{"compound": "O56 P16 Ti1 Zr7", "space_group": "P1̄", "method": "PBE0", "magnetic moment [μB/formula unit]": 0.00}
{"compound": "Cd2 Mn1 Te3", "space_group": "P3m1", "method": "r2SCAN+rVV10", "magnetic moment [μB/formula unit]": 0.00}
{"compound": "Hg2 In1 Sr1 Te4", "space_group": "P222", "method": "DFT (r2SCAN)", "magnetic moment [μB/formula unit]": 0.00}
{"compound": "Cl4 Fe1 Li1", "space_group": "I4̄", "method": "PBEsol+SOC", "remark": "another spin order may be lower", "magnetic moment [μB/formula unit]": 5.00}